Calculated properties

GdCuSn in P63mc by r2SCAN => unit cell volume (6 atoms) 131.6 Å³
BaSrO4 in No. 38 by r2SCAN => cell volume 229.7 Å³, number of formula units Z 2
tetragonal γ-lithium aluminate by r2SCANh => conventional cell volume 165.0 Å³, number of formula units Z 4
MoAlSi in P3212 by rSCAN => conventional cell volume 127.5 Å³, number of atoms in the cell 9
NaSnO3 in No. 99 by PBEsol => cell volume V 74.15 Å³, number of atoms in the cell 5
TaNb3As2N2 in No. 25 by r2SCAN => unit cell volume 113.3 Å³, number of atoms in the cell 8
La2FeSb4 in No. 115 by r2SCAN => cell volume V 200.5 Å³, number of atoms in the cell 7
thallium fluoride in No. 215 by rev-vdW-DF2 => cell volume 176.4 Å³, number of formula units Z 4
Th2V4O13 in No. 139 by r2SCAN => volume of the conventional unit cell (38 atoms) 457.1 Å³
Pb2SiC in No. 187 by rev-vdW-DF2 => cell volume (4 atoms) 109.7 Å³
tungsten disulfide in No. 194 by rev-vdW-DF2 => unit cell volume (6 atoms) 108.0 Å³, volume per atom 18.00 Å³
CoCu8 in No. 139 by EAM (force field) => unit cell volume 211.5 Å³, number of atoms in the cell 18
Hf3IrAl3Si2 in No. 189 by PET-OMat-S (machine-learned potential) => cell volume (Z = 1) 151.3 Å³
rubidium hydrogen sulfate in No. 14 by MACE-MPA-0 (machine-learned potential) => unit cell volume (Z = 4) 457.2 Å³
Zn3Se2Te in No. 22 by Stillinger-Weber (force field) => unit cell volume 593.5 Å³, number of formula units Z 4
NbSi2C3 in Imm2 by HSE06 => unit-cell volume (12 atoms) 137.4 Å³
CsNaClI in R3m by PBE => unit-cell volume (hexagonal axes, 12 atoms) 471.3 Å³
CaPbSeS in P4mm by SevenNet-0 (machine-learned potential) => unit-cell volume 215.3 Å³, number of formula units Z 2
Ge6W8Mo3As6Te5Se2S15 in P3 by r2SCAN+rVV10 => unit-cell volume 978.8 Å³, number of formula units Z 1, volume per atom 21.75 Å³
CaCu4Al8 in I4/mmm by r2SCAN+rVV10 => unit cell volume 390.0 Å³, number of formula units Z 2
TlPuSn2I8 in P2/m by r2SCAN+U => cell volume V 541.9 Å³, number of formula units Z 1, volume per atom 45.16 Å³
CdInGaSe4 in No. 16 by PBEsol+D3(BJ) => unit cell volume (Z = 1) 179.4 Å³
Nb3Sb2 in R-3m by PBEsol => unit cell volume (hexagonal axes, Z = 6) 623.7 Å³
Ca3Ga3Al2 in No. 63 by r2SCAN => cell volume V 724.8 Å³, number of formula units Z 4